Calculated properties

According to r2SCAN with spin–orbit coupling, hole transport in Cu$_{2}$HgIn$_{2}$S$_{5}$ in Cm (remark: The undoped crystal's own electrons and holes change the coefficient by 10 μV/K or more up to 10¹⁹ per cm³ at 300 K, up to 10²⁰ at 600 K and up to 10²⁰ at 900 K, and the second set's often at heavier doping and lower temperature too. Those values, of which some even have their sign reversed, hang on the gap, and on giving electrons and holes the same relaxation time. r2SCAN can close a real gap) has a highest power factor normalised by the relaxation time at 600 K with a Seebeck coefficient of magnitude no less than 100 microvolts per K of 11 ×10¹⁰ W/(m K² s). At the r2SCAN+rVV10 level, U2H2Br3Cl in P3m1 shows an effective DOS N$_{v}$ (T = 300 K) of 1e+21 cm⁻³, a separation of the two highest valence bands in the VBM spin channel of 0.00 eV and an energy distance to the opposite-spin VBM of 0.00 eV. At the r²SCAN level, La$_{3}$OS$_{3}$ in Pnma shows a number of electrons in occupied 3p states per S atom of 4.6 and a centre of gravity of the occupied S 3p states with respect to the top of the valence band of -4.06 eV. According to r²SCAN, BaHfSi3O9 in P-6c2 (at 600 K) has a 3rd-order/2nd-order force ratio in percent for thermal displacements with classical statistics of 19, a four-phonon percentage of the total scattering rate of heat-carrying phonons of 17 and a wave-like tunneling share of κ$_{L}$ in percent of 30. According to r2SCAN+rVV10, ZrSeCl in Pmmn has an ε″ (interband, 0.5 eV) of 3.0, an ε″ (interband, 0.75 eV) of 0.95, an ε″ (interband, 1 eV) of 0.62, an ε″ (interband, 1.25 eV) of 0.66, an ε″ (interband, 1.5 eV) of 0.36 and an ε″ (interband, 2 eV) of 0.69. At the r²SCAN level, Sc$_{2}$Rh$_{3}$Si in R$\bar{3}$m shows a plasma energy of 4.32 eV, an rms Fermi velocity ⟨v_F²⟩^(1/2) of 4.21 ×10⁵ m/s, a product of electrical resistivity ρ and carrier mean free path λ of 12.2 ×10⁻¹⁶ Ω m², a minimum unscreened plasma frequency of 3.18 eV, a maximum Drude plasma frequency of 5.99 eV and a figure of merit ρλ along the optimal transport axis of 6.89 ×10⁻¹⁶ Ω m². According to r²SCAN, La3PtGa5O14 in P321 has a C$_{11}$ of 188 GPa, a C$_{12}$ of 113 GPa, a C$_{13}$ of 110 GPa, a C$_{33}$ of 258 GPa, a C$_{44}$ of 48.2 GPa and a C$_{14}$ of -7.7 GPa. At the r²SCAN level, Bi$_{2}$MgPdO$_{6}$ in P2$_{1}$/c shows a frequency of the highest phonon mode of 629 cm-1, a highest zone-centre LO frequency of 619 cm-1, a DOS-weighted average phonon frequency ω$_{av}$ of 314 cm-1, a θ$_{D}$ (from mean phonon frequency) of 602 K, a width of the largest phonon bandgap of 14 cm-1 and a ZPE of 58.4 meV/atom. At the r²SCAN level, Ta$_{3}$VGa$_{4}$ in Cm (remark: doubtful: the cell and its end members may not have kept one structure) shows an energy of mixing ΔE$_{mix}$ (reference states: TaGa and VGa, both in space group Cmcm) of 39.56 meV/atom. According to r²SCAN, CaPtAuIn$_{2}$ in P4/nmm has a perceptual lightness L* of 87, a CIELAB a* of -3, a colour coordinate b* of 11 and a colour coordinate C* (CIELAB) of 12. At the r²SCAN level, Zr$_{5}$Sn$_{3}$B in P6$_{3}$/mcm shows a perceptual lightness L* of 77, a CIELAB a* of -3, a colour coordinate b* of 3 and a colour coordinate C* (CIELAB) of 4. At the HSE level, Sr2HfIrO6 in C2/m shows a theoretical VBM–CBM gap of 0.23 eV. At the r2SCAN+D3(BJ)-ATM level, ordered CuGa$_{2}$PSe$_{0.5}$S$_{1.5}$ in C2 shows an electron band mass of 0.17 m₀. At the r2SCAN+U level, Mg$_{2}$NbMoO$_{6}$ in R3 shows a rigidity modulus of 90.4 GPa, a Young's modulus of elasticity of 232 GPa, a Poisson's ratio ν of 0.29, a mass density of 4.99 g/cm3, a bulk modulus of 180 GPa and an elastic anisotropy index Aᵁ of 0.22. At the r2SCAN+rVV10 level, Sr$_{5}$IrSnN$_{2}$ in P4/mmm shows a plasma energy of 0.91 eV, an rms Fermi velocity ⟨v_F²⟩^(1/2) of 2.36 ×10⁵ m/s, a product of electrical resistivity ρ and carrier mean free path λ of 157 ×10⁻¹⁶ Ω m², a minimum unscreened plasma frequency of 0.16 eV, a maximum Drude plasma frequency of 1.11 eV and a figure of merit ρλ along the optimal transport axis of 107 ×10⁻¹⁶ Ω m². At the HSE level, Al$_{3}$NiRu in P3m1 shows a bulk modulus K of 148 GPa. According to r²SCAN, Ti$_{6}$Co$_{5}$Cu in Immm has a magnetisation μ$_{0M}$ of 0.25 T and a spin polarization P at the Fermi energy of 39 %. According to r²SCAN, Hf$_{6}$NiSn$_{2}$ in P$\bar{6}$2m has an average Bader charge of Hf of 0.93 e, an average Bader charge of Ni of -2.17 e and an average Bader charge of Sn of -1.69 e. According to r2SCAN with spin–orbit coupling, hole transport in BaLaAuTe$_{2}$Se in Cmcm (remark: The undoped crystal's own electrons and holes change the coefficient by 10 μV/K or more up to 10¹⁸ per cm³ at 900 K, and the second set's often at heavier doping and lower temperature too. Those values hang on the gap, and on giving electrons and holes the same relaxation time. r2SCAN usually makes a gap too narrow. HSE06 gives these bands a gap of 1.31 eV) has a maximum S²σ/τ at room temperature of 3.8 ×10¹⁰ W/(m K² s), a maximum S²σ/τ at 600 K of 12 ×10¹⁰ W/(m K² s) and a maximum S²σ/τ at 900 K of 22 ×10¹⁰ W/(m K² s). According to r2SCAN+rVV10, C10H8Br4Cu2S8 in P21/c has an ε″ (interband, 3 eV) of 2.6 and an ε″ (interband, 5 eV) of 2.3. At the r²SCAN level, Ca$_{5}$Ag$_{4}$Au in P4/mmm shows a mean atoms-in-molecules (AIM) basin volume for Ca of 14.8 Å^3, a mean atoms-in-molecules (AIM) basin volume for Ag of 34.5 Å^3 and a mean atoms-in-molecules (AIM) basin volume for Au of 34.8 Å^3. At the rMGGAC level, CsRbGeBr$_{4}$ in I4mm shows an electron band mass of 0.23 m₀. At the r2SCAN+rVV10 level, F-43m BAs(111)B on P-31m InSiTe3(0001) shows an ideal work of separation of 0.47 J m⁻² and a shortest nearest-neighbour distance across the interface of 3.50 Å. At the r2SCAN+U+rVV10 level, CrTa$_{2}$F$_{12}$ in P$\bar{1}$ (remark: without LO-TO splitting) shows an ω$_{max}$(Γ) of 733 cm-1.